{"formula": "PtTe", "sg": "R-3m", "xc": "PBE+D3(BJ)", "unit cell volume (hexagonal axes) [Å³]": 267.8, "number of formula units Z": 6}
{"formula": "ordered Sc0.4In0.2Ga0.4N", "sg": "P1", "xc": "DFT (PBEsol)", "unit cell volume (10 atoms) [Å³]": 108.2}
{"formula": "Ti3ZnO", "sg": "P4/mbm", "xc": "DFT (PBEsol)", "unit cell volume [Å³]": 132.3, "number of atoms in the cell": 10}
{"formula": "ordered CuAl0.5Ga0.5SSe", "sg": "C2", "xc": "PBEsol+U", "unit cell volume [Å³]": 316.2, "number of atoms in the cell": 16}